Calculated properties

Task: estimate the HSE06 hybrid DFT result for tetragonal Ag2HgSiSe4 in I-42m.
Answer: calculated lowest direct bandgap 0.96 eV

Q: What does r²SCAN+rVV10 give for tetragonal Ba2Ca2BiPO in I4mm (at 600 K)?
A: The median heat-carrier MFP is 17 nm, the median group velocity of heat-carrying phonons is 2.2 km/s and the median τ of heat-carrying phonons is 8.3 ps.

Task: estimate the r2SCAN meta-GGA result for hexagonal Y7Cu3 in P63mc.
Answer: bulk modulus K 53 GPa

Q: What does r²SCAN+U give for ZnNi2O4 in I41/a?
A: The elastic constant C16 is -2.6 GPa.

Q: What does r2SCAN meta-GGA give for orthorhombic barium tin oxide (BaSnO3) in Pnma?
A: The bulk modulus K is 62 GPa.
In experiments on BaSnO3 (cubic, Pm-3m), the bulk modulus is 146 GPa (ceramic).

Task: estimate the r²SCAN+rVV10 result for Sr3SiO(010) covered by SrSe(100).
Answer: work of interfacial separation 0.69 J m⁻², shortest distance across the interface 2.37 Å and interfacial dipole shift -0.13 eV

Q: What does r2SCAN meta-GGA give for monoclinic SrLa2YS4 in P2/m?
A: The reflection dip wavelength λ_dip is 410 nm and the R at the reflectance dip is 5 %.

Q: What does r2SCAN meta-GGA give for tetragonal Ce4PaO10 in I4/m?
A: The saturation magnetisation μ_0M_s is 0.058 T and the spin polarization P at the Fermi energy is 100 %.